Simulation summary

MgFeSn2O6 (P1) by r2SCAN+U => mean electron mass 0.31 m_e
MgNiO2 (P4/mmm) by r2SCAN+U => mean electron mass 1.30 m_e